Task: estimate the r²SCAN result for Zr3GeAs [Cmcm].
Answer: elastic Debye temperature 293.6 K

Q: What does HISS give for VRuCo2 [P4/mmm]?
A: The elastic Debye temperature is 608.4 K.

Task: estimate the PET-OMat-S (machine-learned potential) result for Ta2Si3C5 [Cm].
Answer: elastic Debye temperature 479.5 K

Task: estimate the r²SCAN result for ordered Al0.5Ga0.5N [P3m1] (1 + 1 superlattice).
Answer: elastic Debye temperature 756.2 K

Q: What does GGA-PBEsol give for Cs2SrZn2Se4 [C2/m]?
A: The elastic Debye temperature is 190.7 K.

Q: What does GGA-PBEsol give for InSc [P4/mmm]?
A: The elastic Debye temperature is 304.0 K.

Q: What does GGA-PBEsol give for Cs2SeN2 [R-3m]?
A: The elastic Debye temperature is 157.0 K.

Task: estimate the GGA-PBEsol result for Ti2MoNi [P4/mmm].
Answer: elastic Debye temperature 361.3 K

Q: What does LDA give for Cs2K2H3Br [Pmmm]?
A: The elastic Debye temperature is 174.0 K.

Q: What does GGA-PBEsol give for Mg4NbS5 [I4/m]?
A: The elastic Debye temperature is 447.9 K.

Task: estimate the GFN1-xTB (tight binding) result for ordered Ga0.8Al0.2As [I-4].
Answer: elastic Debye temperature 273.2 K

Q: What does vdW-DF2 give for Li2MgCl2Br2 [Cmmm]?
A: The elastic Debye temperature is 234.8 K.